Calculated properties

amorphous S0.44Se0.37As0.19; r2SCAN+rVV10 (remark: a learned potential made the glass); harmonic heat capacity (500 K): 0.419 J/(g K); harmonic heat capacity (600 K): 0.423 J/(g K)
amorphous Sb0.58S0.37Ge0.05; r2SCAN+rVV10 (remark: a learned potential made the glass); harmonic heat capacity (500 K): 0.284 J/(g K); harmonic heat capacity (600 K): 0.285 J/(g K)
amorphous boron-nitrogen-hydrogen (68 at.% B, 5 at.% N and 27 at.% H, 1.439 g/cm3); r2SCAN+rVV10 (remark: a learned potential made the glass); harmonic heat capacity (500 K): 1.96 J/(g K); harmonic heat capacity (600 K): 2.16 J/(g K)
amorphous Ge0.36Se0.25As0.2Te0.19; r2SCAN+rVV10 (remark: a learned potential made the glass); harmonic heat capacity (100 K): 0.206 J/(g K); harmonic heat capacity (150 K): 0.245 J/(g K); harmonic heat capacity (200 K): 0.264 J/(g K); harmonic heat capacity (250 K): 0.273 J/(g K); harmonic heat capacity (300 K): 0.279 J/(g K); harmonic heat capacity (400 K): 0.285 J/(g K)
amorphous Sb0.5S0.3Ga0.13Ge0.07; r2SCAN+rVV10 (remark: a learned potential made the glass; the alloy has partly unmixed); harmonic heat capacity (100 K): 0.199 J/(g K); harmonic heat capacity (150 K): 0.238 J/(g K); harmonic heat capacity (200 K): 0.259 J/(g K); harmonic heat capacity (250 K): 0.270 J/(g K); harmonic heat capacity (300 K): 0.277 J/(g K); harmonic heat capacity (400 K): 0.284 J/(g K)
amorphous Ge14Sb5Te81; r2SCAN+rVV10 (remark: a learned potential made the glass); harmonic heat capacity (500 K): 0.207 J/(g K); harmonic heat capacity (600 K): 0.207 J/(g K)
amorphous Fe69Hf17B14; DFT (r2SCAN) (remark: a learned potential made the glass); harmonic heat capacity (500 K): 0.339 J/(g K); harmonic heat capacity (600 K): 0.343 J/(g K)
amorphous Ge38Sb19Se43; r2SCAN+rVV10 (remark: a learned potential made the glass); harmonic heat capacity (100 K): 0.211 J/(g K); harmonic heat capacity (150 K): 0.249 J/(g K); harmonic heat capacity (200 K): 0.267 J/(g K); harmonic heat capacity (250 K): 0.276 J/(g K); harmonic heat capacity (300 K): 0.281 J/(g K); harmonic heat capacity (400 K): 0.287 J/(g K)